{"compound": "V4WMo5", "space_group": "P4/mmm", "method": "DFT-r2SCAN", "width of hyperbolic range [eV]": 0.00, "mean interband ε2 from 800 to 2500 nm": 35}
{"compound": "LaPd3Ga2", "space_group": "P6/mmm", "method": "DFT-r2SCAN", "width of hyperbolic range [eV]": 0.00, "mean interband ε2 from 800 to 2500 nm": 26}
{"compound": "La6BiP2Te3", "space_group": "#12", "method": "r2SCAN+rVV10", "width of hyperbolic range [eV]": 0.00, "mean interband ε2 from 800 to 2500 nm": 11}
{"compound": "Zr3N", "space_group": "#67", "method": "DFT-r2SCAN", "width of hyperbolic range [eV]": 0.00, "mean interband ε2 from 800 to 2500 nm": 42}